Simulation summary

interstitial Na at the Ge/Si$_{0.25}$Ge$_{0.75}$(001) interface, sheet concentration of 1.59×10¹⁴ atoms/cm² | HSE06 hybrid DFT (remark: the alloy is an ordered stand-in) | energy of an interstitial in bulk Si$_{0.25}$Ge$_{0.75}$ relative to the main interface site -0.02 eV | energy of the interstitial configuration at the interface, measured from the primary interface site 0.00 eV | E$_{rel}$ of an interstitial in bulk Ge vs. the main interface site 0.03 eV
substitutional Zn on the Ga site at the HfN(111)/GaN(0001) interface, sheet concentration of 2.85×10¹⁴ atoms/cm² | HSE06 hybrid DFT (remark: another sort of site lies lower; a lone dopant may differ; an idealized interface; the same calculation in r2SCAN failed its lab check on Si and Ge) | energy at the Ga site in bulk GaN relative to the main interface site 1.47 eV | energy on the Ga site in the third GaN atomic layer relative to the main interface site 0.61 eV | relative energy when substituting for Ga in the first GaN atomic layer (main interface site = 0) 0.00 eV | energy change on moving the impurity from the main interface site to the Hf site in the second atomic layer of HfN -0.35 eV
TiSi(001)/Si(111) contact with Te dopant atoms on interfacial Si sites, sheet concentration of 1.95×10¹⁴ atoms/cm² | r2SCAN meta-GGA (remark: the contact is strongly strained; a lone dopant may differ; an idealized interface; this method failed its lab check) | energy at the Si site in bulk TiSi relative to the main interface site 1.17 eV